DFT results

monolayer ZrSe3/Ti3C2Cl2 interface by r2SCAN+rVV10 → unrelaxed work of separation 0.276 J/m², spacing 3.36 Å, work function of the contact 4.56 eV, change of vacuum level on adding the sheet 0.342 eV
monolayer GaTe/Ti(0001) interface by r2SCAN+rVV10 → unrelaxed work of separation 1.52 J/m², spacing 2.46 Å, work function of the contact 4.54 eV, change of vacuum level on adding the sheet -0.314 eV
monolayer TiS3 on Re(0001) by r2SCAN+rVV10 (remark: the sheet didn't stay whole) → unrelaxed work of separation 3.955 J/m², spacing 2.119 Å, work function of the contact 5.010 eV, change of vacuum level on adding the sheet -0.140 eV
monolayer GaTe/Y(0001) interface by r2SCAN+rVV10 (remark: the sheet didn't stay whole) → unrelaxed work of separation 2.78 J/m², spacing 2.38 Å, work function of the contact 3.34 eV, change of vacuum level on adding the sheet 1.23 eV
monolayer PtTe2/AuIn2(111) interface by r2SCAN+rVV10 → unrelaxed work of separation 0.612 J/m², spacing 2.69 Å, work function of the contact 4.19 eV, change of vacuum level on adding the sheet 0.312 eV
monolayer WSi2N4 on Ag(100) by r2SCAN+rVV10 → unrelaxed work of separation 0.430 J/m², spacing 3.10 Å, work function of the contact 4.29 eV, change of vacuum level on adding the sheet -0.786 eV
monolayer arsenene/CuZn(110) interface by r2SCAN+rVV10 → unrelaxed work of separation 0.866 J/m², spacing 2.415 Å, work function of the contact 4.896 eV, change of vacuum level on adding the sheet -0.698 eV
monolayer GaTe/Al(110) interface by r2SCAN+rVV10 → unrelaxed work of separation 0.431 J/m², spacing 2.844 Å, work function of the contact 4.124 eV
monolayer SnSe2/Cd(0001) interface by r2SCAN+rVV10 → unrelaxed work of separation 0.661 J/m², spacing 2.93 Å, work function of the contact 3.91 eV, change of vacuum level on adding the sheet 1.13 eV
monolayer PtSe2/Ru(10-10) interface by r2SCAN+rVV10 (remark: the sheet didn't stay whole) → unrelaxed work of separation 2.45 J/m², spacing 1.88 Å, work function of the contact 4.83 eV, change of vacuum level on adding the sheet 0.315 eV
monolayer α-In2Se3 (tetrahedral In down)/Ni(100) interface by r2SCAN+rVV10 (remark: the sheet didn't stay whole) → unrelaxed work of separation 3.786 J/m², spacing 1.73 Å, work function of the contact 5.095 eV, change of vacuum level on adding the sheet 0.221 eV
monolayer phosphorene/HfN(100) interface by r2SCAN+rVV10 → unrelaxed work of separation 1.75 J/m², spacing 2.84 Å, work function of the contact 2.28 eV, change of vacuum level on adding the sheet 1.99 eV
monolayer SnSe2 on TaC(100) by r2SCAN+rVV10 (remark: the sheet didn't stay whole) → unrelaxed work of separation 1.31 J/m², spacing 2.70 Å, work function of the contact 3.68 eV, change of vacuum level on adding the sheet 1.37 eV
monolayer ZrS3 on Cu(111) by r2SCAN+rVV10 (remark: the sheet didn't stay whole) → unrelaxed work of separation 1.93 J/m², spacing 2.19 Å, work function of the contact 4.89 eV, change of vacuum level on adding the sheet -0.0261 eV
monolayer PbI2 on VN(100) by r2SCAN+rVV10 → unrelaxed work of separation 0.308 J/m², spacing 3.35 Å, work function of the contact 3.794 eV, change of vacuum level on adding the sheet 0.022 eV
monolayer GaS/ZrSiSe interface by r2SCAN+rVV10 → unrelaxed work of separation 0.244 J/m², spacing 3.43 Å, work function of the contact 4.891 eV, change of vacuum level on adding the sheet -0.009 eV
monolayer GeS/Mg(0001) interface by r2SCAN+rVV10 → unrelaxed work of separation 0.672 J/m², spacing 2.637 Å, work function of the contact 3.856 eV, change of vacuum level on adding the sheet 0.212 eV
monolayer HfS2/Hf(0001) interface by r2SCAN+rVV10 (remark: the sheet didn't stay whole) → unrelaxed work of separation 2.804 J/m², spacing 1.985 Å, work function of the contact 4.547 eV, change of vacuum level on adding the sheet 0.410 eV
monolayer WS2/Ni(111) interface by r2SCAN+rVV10 → unrelaxed work of separation 1.19 J/m², spacing 2.14 Å, work function of the contact 5.03 eV, change of vacuum level on adding the sheet -0.411 eV
monolayer antimonene/Zr(0001) interface by r2SCAN+rVV10 (remark: the sheet didn't stay whole) → unrelaxed work of separation 3.36 J/m², spacing 2.41 Å, work function of the contact 4.33 eV, change of vacuum level on adding the sheet -0.166 eV
monolayer SnS/TaS2 interface by r2SCAN+rVV10 → unrelaxed work of separation 0.443 J/m², spacing 2.929 Å, work function of the contact 6.107 eV, change of vacuum level on adding the sheet -1.128 eV
monolayer BiOI/Sc(0001) interface by r2SCAN+rVV10 → unrelaxed work of separation 1.376 J/m², spacing 2.451 Å, work function of the contact 3.665 eV, change of vacuum level on adding the sheet 0.422 eV
monolayer arsenene/VN(100) interface by r2SCAN+rVV10 → unrelaxed work of separation 0.605 J/m², spacing 2.865 Å, work function of the contact 3.768 eV, change of vacuum level on adding the sheet 0.223 eV
monolayer MoSe2 on Rh(110) by r2SCAN+rVV10 → unrelaxed work of separation 1.514 J/m², spacing 2.251 Å, work function of the contact 4.544 eV